Calculated properties

Compound	Theory	Specific interfacial energy [J/m²]
YH2/β-Ga2O3(001) metal-semiconductor junction	r²SCAN	-4.31